NiRuTe4 (space group P21/c) was studied in r²SCAN, where its electron occupation of the 5p subshell per tellurium atom equals 4.1 and its tellurium 5p band centre (filled states only, Fermi level at zero) equals -3.75 eV.
Y5HfAs6 (space group C2/m) was studied in r²SCAN, where its electron occupation of the 4d subshell per yttrium atom equals 2.0, its electron occupation of the 5d subshell per hafnium atom equals 2.7, its electron occupation of the 4s subshell per arsenic atom equals 1.5, its arsenic 4s band centre (filled states only, Fermi level at zero) equals -11.10 eV, its electron occupation of the 4p subshell per arsenic atom equals 4.0 and its arsenic 4p band centre (filled states only, Fermi level at zero) equals -3.04 eV.
Within r²SCAN, Au₂GdSi₂ (space group I4/mmm, #139) is found to have an electron occupation of the 3p subshell per silicon atom of 3.1 and a silicon 3p band centre (filled states only, Fermi level at zero) of -4.30 eV.
Within r2SCAN+rVV10, C₂H₁₀CdCl₄N₂ (space group P2₁/c, #14) is found to have an electron occupation of the 2p subshell per carbon atom of 2.9, an occupied C 2p band centre relative to the VBM of -5.27 eV, an electron occupation of the 3p subshell per chlorine atom of 5.7 and an occupied Cl 3p band centre relative to the VBM of -1.23 eV.
Within r²SCAN, InAuSr (space group P6̄m2, #187) is found to have an electron occupation of the 5d subshell per gold atom of 9.7, a gold 5d band centre (filled states only, Fermi level at zero) of -4.48 eV, an electron occupation of the 5s subshell per indium atom of 1.6, an indium 5s band centre (filled states only, Fermi level at zero) of -5.41 eV, an electron occupation of the 5p subshell per indium atom of 2.7 and an indium 5p band centre (filled states only, Fermi level at zero) of -1.86 eV.
Within r²SCAN, CuPt₅Pd₂ (space group I4/mmm, #139) is found to have an electron occupation of the 4d subshell per palladium atom of 9.3, a palladium 4d band centre (filled states only, Fermi level at zero) of -2.72 eV, an electron occupation of the 5d subshell per platinum atom of 8.9, a platinum 5d band centre (filled states only, Fermi level at zero) of -3.34 eV, an electron occupation of the 3d subshell per copper atom of 9.7 and a copper 3d band centre (filled states only, Fermi level at zero) of -2.21 eV.
Within r²SCAN, NiCuZnAl (space group F-43m) is found to have an electron occupation of the 3d subshell per nickel atom of 9.0, a nickel 3d band centre (filled states only, Fermi level at zero) of -1.97 eV, an electron occupation of the 3d subshell per copper atom of 9.8, a copper 3d band centre (filled states only, Fermi level at zero) of -3.88 eV, an electron occupation of the 3d subshell per zinc atom of 9.9 and a zinc 3d band centre (filled states only, Fermi level at zero) of -7.77 eV.
VCrIrAl (space group F-43m) was studied in r²SCAN, where its electron occupation of the 3d subshell per vanadium atom equals 3.8, its vanadium 3d band centre (filled states only, Fermi level at zero) equals -2.58 eV, its electron occupation of the 3d subshell per chromium atom equals 5.2, its chromium 3d band centre (filled states only, Fermi level at zero) equals -2.20 eV, its electron occupation of the 5d subshell per iridium atom equals 8.0 and its iridium 5d band centre (filled states only, Fermi level at zero) equals -4.09 eV.
Ru₅Mg₂GeSi₂ (space group P4/mbm, #127) was studied in r²SCAN, where its electron occupation of the 3p subshell per silicon atom equals 2.7 and its silicon 3p band centre (filled states only, Fermi level at zero) equals -4.34 eV.
Within r²SCAN, LaCu2Al4Si (space group Pmm2) is found to have an electron occupation of the 3p subshell per aluminum atom of 2.2, an aluminum 3p band centre (filled states only, Fermi level at zero) of -3.40 eV, an electron occupation of the 3p subshell per silicon atom of 3.0 and a silicon 3p band centre (filled states only, Fermi level at zero) of -3.63 eV.
Within r²SCAN, RhLaP (space group I4₁md, #109) is found to have an electron occupation of the 5d subshell per lanthanum atom of 2.0, an electron occupation of the 4f subshell per lanthanum atom of 0.2, a lanthanum 4f band centre (filled states only, Fermi level at zero) of -1.81 eV, an electron occupation of the 4d subshell per rhodium atom of 8.4, a rhodium 4d band centre (filled states only, Fermi level at zero) of -2.50 eV and an electron occupation of the 3p subshell per phosphorus atom of 3.7.
SnTiBa₂O₆ (space group Fm3̄m, #225) was studied in r²SCAN, where its electron occupation of the 5p subshell per barium atom equals 5.9, its occupied Ba 5p band centre relative to the VBM equals -10.14 eV, its electron occupation of the 3d subshell per titanium atom equals 2.0, its occupied Ti 3d band centre relative to the VBM equals -2.86 eV, its electron occupation of the 5s subshell per tin atom equals 0.6 and its occupied Sn 5s band centre relative to the VBM equals -6.48 eV.
Within r²SCAN, Ni₄GeB (space group C2/c, #15) is found to have an electron occupation of the 2p subshell per boron atom of 2.7 and a boron 2p band centre (filled states only, Fermi level at zero) of -5.49 eV.
Within r²SCAN, V4CuAlC2 (space group P-6m2) is found to have an electron occupation of the 2p subshell per carbon atom of 3.3 and a carbon 2p band centre (filled states only, Fermi level at zero) of -4.70 eV.
Within r²SCAN, Al₅Au₅Ba₂ (space group Amm2, #38) is found to have an electron occupation of the 5p subshell per barium atom of 6.0, a barium 5p band centre (filled states only, Fermi level at zero) of -13.88 eV, an electron occupation of the 5d subshell per gold atom of 9.6, a gold 5d band centre (filled states only, Fermi level at zero) of -5.24 eV, an electron occupation of the 3p subshell per aluminum atom of 2.6 and an aluminum 3p band centre (filled states only, Fermi level at zero) of -3.59 eV.
ZnY₂Se (space group Cmcm, #63) was studied in r²SCAN, where its electron occupation of the 4d subshell per yttrium atom equals 2.3, its yttrium 4d band centre (filled states only, Fermi level at zero) equals -2.31 eV, its electron occupation of the 3d subshell per zinc atom equals 9.9, its zinc 3d band centre (filled states only, Fermi level at zero) equals -7.16 eV, its electron occupation of the 4p subshell per selenium atom equals 4.6 and its selenium 4p band centre (filled states only, Fermi level at zero) equals -4.86 eV.
Within r2SCAN+rVV10, C₁₈H₂₆Cl₂N₂ (space group P1̄, #2) is found to have an electron occupation of the 2p subshell per carbon atom of 2.9, an occupied C 2p band centre relative to the VBM of -4.59 eV, an electron occupation of the 1s subshell per hydrogen atom of 0.7, an occupied H 1s band centre relative to the VBM of -5.22 eV, an electron occupation of the 2p subshell per nitrogen atom of 3.4 and an occupied N 2p band centre relative to the VBM of -6.56 eV.
AgGaCr₂O₈·2H₂O (space group P1̄, #2) was studied in r²SCAN, where its electron occupation of the 3d subshell per chromium atom equals 3.9, its occupied Cr 3d band centre relative to the VBM equals -4.77 eV, its electron occupation of the 2p subshell per oxygen atom equals 4.8, its occupied O 2p band centre relative to the VBM equals -3.61 eV, its electron occupation of the 1s subshell per hydrogen atom equals 0.3 and its occupied H 1s band centre relative to the VBM equals -8.46 eV.
Within r²SCAN, Bi₂GeO₅ (space group Pnma, #62) is found to have an electron occupation of the 6s subshell per bismuth atom of 1.8, an occupied Bi 6s band centre relative to the VBM of -8.30 eV, an electron occupation of the 6p subshell per bismuth atom of 1.3, an occupied Bi 6p band centre relative to the VBM of -3.81 eV, an electron occupation of the 4s subshell per germanium atom of 0.6 and an occupied Ge 4s band centre relative to the VBM of -7.56 eV.
MgMn3I8 (space group R-3m) was studied in r2SCAN+U+rVV10, where its electron occupation of the 3d subshell per manganese atom equals 5.3, its occupied Mn 3d band centre relative to the VBM equals -3.86 eV, its electron occupation of the 5p subshell per iodine atom equals 5.5 and its occupied I 5p band centre relative to the VBM equals -1.94 eV.
Zr₂NpK₃S₆ (space group C2/m, #12) was studied in r²SCAN, where its electron occupation of the 3p subshell per sulfur atom equals 4.8 and its sulfur 3p band centre (filled states only, Fermi level at zero) equals -4.23 eV.
Sn₂La₆Ge (space group Amm2, #38) was studied in r²SCAN, where its electron occupation of the 5d subshell per lanthanum atom equals 2.2, its lanthanum 5d band centre (filled states only, Fermi level at zero) equals -1.33 eV, its electron occupation of the 4f subshell per lanthanum atom equals 0.1, its lanthanum 4f band centre (filled states only, Fermi level at zero) equals -0.99 eV, its electron occupation of the 5s subshell per tin atom equals 1.3 and its tin 5s band centre (filled states only, Fermi level at zero) equals -6.91 eV.
IrSn3Ge (space group C2/m) was studied in r²SCAN, where its electron occupation of the 4s subshell per germanium atom equals 1.6, its germanium 4s band centre (filled states only, Fermi level at zero) equals -8.46 eV, its electron occupation of the 4p subshell per germanium atom equals 2.5 and its germanium 4p band centre (filled states only, Fermi level at zero) equals -3.81 eV.
ScYb₂SbO₆ (space group P2₁/c, #14) was studied in r²SCAN, where its electron occupation of the 5d subshell per ytterbium atom equals 0.9, its ytterbium 5d band centre (filled states only, Fermi level at zero) equals -6.56 eV, its electron occupation of the 4f subshell per ytterbium atom equals 13.8, its electron occupation of the 3d subshell per scandium atom equals 1.3 and its scandium 3d band centre (filled states only, Fermi level at zero) equals -6.27 eV.
Within r2SCAN+U, CaFeSnP₃O₁₂ (space group R3c, #161) is found to have an electron occupation of the 3d subshell per iron atom of 5.6, an occupied Fe 3d band centre relative to the VBM of -5.73 eV, an electron occupation of the 5s subshell per tin atom of 0.6, an occupied Sn 5s band centre relative to the VBM of -8.61 eV, an electron occupation of the 5p subshell per tin atom of 0.9 and an occupied Sn 5p band centre relative to the VBM of -6.01 eV.
Within r2SCAN+rVV10, AuYTe₂ (space group Cm, #8) is found to have an electron occupation of the 4d subshell per yttrium atom of 2.0, an electron occupation of the 5d subshell per gold atom of 9.7, an occupied Au 5d band centre relative to the VBM of -4.84 eV, an electron occupation of the 5s subshell per tellurium atom of 1.8, an occupied Te 5s band centre relative to the VBM of -11.64 eV and an electron occupation of the 5p subshell per tellurium atom of 4.5.
Within r²SCAN, Ge(SO4)2 (space group R3) is found to have an electron occupation of the 2p subshell per oxygen atom of 4.8 and an occupied O 2p band centre relative to the VBM of -2.96 eV.
Within r²SCAN, Ni₄HfB₄ (space group P4₂/nmc, #137) is found to have an electron occupation of the 5d subshell per hafnium atom of 2.9, a hafnium 5d band centre (filled states only, Fermi level at zero) of -3.49 eV, an electron occupation of the 3d subshell per nickel atom of 8.7, a nickel 3d band centre (filled states only, Fermi level at zero) of -2.96 eV, an electron occupation of the 2p subshell per boron atom of 2.7 and a boron 2p band centre (filled states only, Fermi level at zero) of -5.03 eV.
Within r²SCAN, PtBa₂ (space group Fm3̄m, #225) is found to have an electron occupation of the 5p subshell per barium atom of 6.0, a barium 5p band centre (filled states only, Fermi level at zero) of -14.27 eV, an electron occupation of the 5d subshell per platinum atom of 9.5 and a platinum 5d band centre (filled states only, Fermi level at zero) of -2.86 eV.
Within r²SCAN, Rh₂SrO₄ (space group Pmmn, #59) is found to have an electron occupation of the 4d subshell per rhodium atom of 7.3, an occupied Rh 4d band centre relative to the VBM of -2.42 eV, an electron occupation of the 2p subshell per oxygen atom of 5.0 and an occupied O 2p band centre relative to the VBM of -4.46 eV.
Within r2SCAN+rVV10, Gd₄Sb₃ (space group I4̄3d, #220) is found to have an electron occupation of the 5d subshell per gadolinium atom of 2.2, a gadolinium 5d band centre (filled states only, Fermi level at zero) of -2.43 eV, an electron occupation of the 4f subshell per gadolinium atom of 7.0, a gadolinium 4f band centre (filled states only, Fermi level at zero) of -5.90 eV, an electron occupation of the 5s subshell per antimony atom of 1.5 and an antimony 5s band centre (filled states only, Fermi level at zero) of -9.69 eV.
Within r²SCAN, Ni₃V₃Ta₆C₂ (space group Imm2, #44) is found to have an electron occupation of the 5d subshell per tantalum atom of 4.0, a tantalum 5d band centre (filled states only, Fermi level at zero) of -2.72 eV, an electron occupation of the 3d subshell per vanadium atom of 4.0, a vanadium 3d band centre (filled states only, Fermi level at zero) of -1.85 eV, an electron occupation of the 3d subshell per nickel atom of 8.7 and a nickel 3d band centre (filled states only, Fermi level at zero) of -2.54 eV.